| crystal | space group | theory | remark | result |
|---|---|---|---|---|
| Co9CuTaW | R3m | DFT-PBEsol | - | cell volume (hexagonal axes) 404.8 Å³; number of formula units Z 3 |
| Al6AuCuLa6Si4 | P-62m | DFT-r2SCAN | - | conventional cell volume (Z = 1) 403.1 Å³; volume per atom 22.39 Å³ |
| BLa2Ni2Pd4 | I4/mmm | DFT-PBEsol | - | cell volume (Z = 2) 287.8 Å³ |
| Ca2S2Se3TeZn4 | C2 | DFT-r2SCAN | - | conventional cell volume 629.8 Å³; number of atoms in the cell 24 |
| digallium triselenide (Ga2Se3) | C2/m | DFT-HSE06 | - | volume of the unit cell (20 atoms) 624.8 Å³ |
| MoO8VW2 | Cmmm | PET-OMat-S (machine-learned potential) | doubtful: it relaxed to a cell whose proportions differ from the given one's by over 8% | cell volume 286.2 Å³; number of atoms in the cell 24 |
| F10TlY3 | Fm-3m | DFT-r2SCAN | - | unit-cell volume (Z = 8) 1562 Å³ |
| Au2Ga2S3Te | C2 | DFT-PBEsol | - | cell volume V (16 atoms) 364.4 Å³ |
| Zr2Zn3Ga3 | Fmmm | DFT-r2SCAN | - | cell volume (Z = 4) 525.4 Å³ |
| Ga2NP | R3m | PET-OMAD-S (machine-learned potential) | - | conventional cell volume (hexagonal axes) 185.8 Å³; number of formula units Z 3 |
| AuCu3-type LuPd3 | - | DFT-PBEsol | - | unit cell volume 64.87 Å³; number of formula units Z 1 |
| BaMgO2 | P3_121 | mBEEF | - | volume of the unit cell (12 atoms) 203.9 Å³ |